Simulation summary

AuPtSc2 (space group Pmc21) / r²SCAN / maximum ρλ over the transport axes 23.9 ×10⁻¹⁶ Ω m²
NiAuSn2 (space group Pmmn) / r²SCAN / maximum ρλ over the transport axes 15.0 ×10⁻¹⁶ Ω m²
CaCu2In3 (space group Cmcm) / r²SCAN / maximum ρλ over the transport axes 44.4 ×10⁻¹⁶ Ω m²
ScMg2ZrAg2Au2 (space group P-4m2) / r²SCAN / maximum ρλ over the transport axes 12.7 ×10⁻¹⁶ Ω m²